DFT results

crystal, space group, system, lab value, theory, result
CNbPV, "R3m, #160", -, -, MACE-MPA-0 (machine-learned potential), bulk modulus B 184 GPa
CdIn2Lu, "P4/mmm, #123", -, -, r2SCAN, average volume per atom 23.0 A^3/atom
indium bismuthide, "P4/nmm, #129", without spin polarization, -, r2SCAN, theoretical density 8.50 g/cm³; cohesive energy (E_coh) 2.37 eV per atom; electronic density of states at the Fermi level N(EF) 0.25 per eV per atom
Pd16S7, "I-43m, #217", -, -, "a learned potential, quasi-harmonic to first order, on a structure that the potential relaxed and DFT didn't", MLIP-predicted c-axis CTE at 300 K 10.2 ×10⁻⁶ K⁻¹
defect chalcopyrite CdGa2Te4, I-4, -, density 5.77 g/cm³ (defect chalcopyrite), r2SCAN, theoretical density 5.51 g/cm³; energy relative to competing phases -19 meV atom⁻¹; cohesive energy (E_coh) 2.73 eV per atom
Lu2O9Pm4, "C2/m, #12", -, -, r2SCAN, average volume per atom 14.6 A^3/atom
BaRa, "Pm-3m, #221", -, -, r2SCAN, current spin polarisation (positive for majority spin) 0.0 %
Sr4Zr3(CN2)10, P2221, -, -, r2SCAN, theoretical density 2.80 g/cm³; energy relative to competing phases 21 meV atom⁻¹; cohesive energy (E_coh) 6.07 eV per atom
AgScTe2, "R-3m, #166", -, -, HSE06 with spin-orbit coupling, computed E_gap 0.73 eV
yttrium oxytelluride, "I4/mmm, #139", (001) face, -, r2SCAN+rVV10, surface ionization potential (IP) 6.18 eV
gallium antimonate, "P21212, #18", -, -, HSE06, magnetic moment per atom 0.00 Bohr magnetons per atom
CoCu2, "I4/mmm, #139", -, -, MACE-MPA-0 (machine-learned potential), bulk modulus B 147 GPa